1. F-43m zinc sulfide (100) covered by P4/nmm bismuth oxyfluoride (001): r2SCAN+rVV10 with HSE06 band edges valence offset (film less substrate) -2.18 eV, conduction offset (film less substrate) -1.38 eV
2. YCu4Co3O12 [Im-3]: r2SCAN+U largest spin moment within a sphere 1.83 μB
3. KNaAgF6 [C2]: r2SCAN + SOC magnetic anisotropy constant 0.19 MJ/m³, magnetic anisotropy energy 0.19 meV per magnetic atom, spin magnetisation 0.08 T
4. Hf3GeC2 [P6_3/mmc]: r2SCAN meta-GGA interband ε2 (3 eV) 12, interband ε2 (5 eV) 8.9
5. Ga0.6875In0.3125As/In0.25Al0.3125Ga0.4375As heterojunction, pseudomorphic on GaAs0.8125Sb0.1875(001): HSE06 + SOC electron barrier from the first layer into the second 0.379 eV, hole barrier from the first layer into the second 0.182 eV, calculated first layer's gap 0.827 eV, calculated second layer's gap 1.387 eV
6. K3SmAs2S8 (110) [C2/c], outermost layer a half-occupied layer of K, subsurface As: r2SCAN+rVV10 outer atoms move out from slab middle (K) -0.50 Å
7. LaCr2P2 (101) [I4/mmm], 10.7 Å thick layer: HSE06 hybrid DFT net moment 1.20 μB per atom
8. Sc4MgZn3 [R-3m]: r2SCAN meta-GGA colour CIELAB (L*) 76, colour CIELAB (a*) 1, colour CIELAB (b*) -2, colour CIELAB (C*) 2
9. Co3Pt [Pm-3m], double counting: fixed, bands: r2scan, kelvin: 600: r2SCAN+DMFT at 600 K with a fixed double counting, paramagnetic, with an assumed rate for phonons resistivity at 600 K by DMFT 24 μΩ cm
10. Fm-3m PbTe(110) on R-3m CaCN2(01-12): r2SCAN+rVV10 work of separation 0.414 J/m², shortest distance across 2.62 Å, interface dipole 0.578 eV
11. CrNi6Zn3 [P2_1/m]: r2SCAN meta-GGA states at the Fermi level per eV per atom of its element (Cr 3d) 1.16, states at the Fermi level per eV per atom of its element (Ni 3d) 0.95, states at the Fermi level per eV per atom of its element (Zn 3d) 0.011
12. CoRu3Ga4 [P4/mmm]: r2SCAN + SOC orbital moments (spins along c, Co) 0.047 μB